With r2SCAN+U, we obtain for UGeO4 (space group I41/amd) a shear modulus G of 60 GPa and a tensile modulus of 162 GPa.